Computed values

r2SCAN run on IrPtZn2 in P4/mmm finished: shear modulus G = 79.9 GPa, elastic modulus = 213 GPa, Poisson coefficient = 0.34, mass per unit volume = 15.6 g cm⁻³, K = 215 GPa, universal anisotropy index (5G_V/GR + KV/KR − 6) = 1.2
r2SCAN run on TiMo3 in Immm finished: shear modulus G = 86.3 GPa, elastic modulus = 230 GPa, Poisson coefficient = 0.33, mass per unit volume = 8.93 g cm⁻³, K = 226 GPa, universal anisotropy index (5G_V/GR + KV/KR − 6) = 0.56
r²SCAN+U run on MnTeO₃ in Pnma, #62 finished: shear modulus G = 44.5 GPa, elastic modulus = 114 GPa, Poisson coefficient = 0.28, mass per unit volume = 5.83 g cm⁻³, K = 85.3 GPa, universal anisotropy index (5G_V/GR + KV/KR − 6) = 0.37
r2SCAN run on K₃NpO₄(OH)₂ in Pccn, #56 finished: shear modulus G = 18.6 GPa, elastic modulus = 47.6 GPa, Poisson coefficient = 0.28, mass per unit volume = 4.18 g cm⁻³, K = 35.4 GPa, universal anisotropy index (5G_V/GR + KV/KR − 6) = 0.39